Simulation summary

* SrRh2(SeO3)4 in P2/m: r²SCAN principal component of the electric field gradient at the strontium site -2.62 ×10²¹ V/m², EFG asymmetry parameter η at the Sr site 0.70, absolute value of eQV_zz/h at the strontium nucleus 19.3 MHz, highest-frequency Sr NQR line 3.09 MHz